Calculated properties

We ran DFT-PBE on Sc5Ni4Si6 (Immm) and found that its cell volume V is 462.0 Å³ and its number of atoms in the cell is 30.
When TiNb4 (Fmmm) is calculated with SOGGA, the cell volume V (20 atoms) is 342.2 Å³ and the volume per atom is 17.11 Å³.
We ran MACE-MPA-0 (machine-learned potential) on Zr5CuPb3 (P63/mcm) and found that its cell volume V (Z = 2) is 401.4 Å³.
When rhombohedral CuRh2Ba (R-3m, no. 166) is calculated with DFT-r2SCAN, the cell volume V (hexagonal axes) is 675.0 Å³ and the number of formula units Z is 9.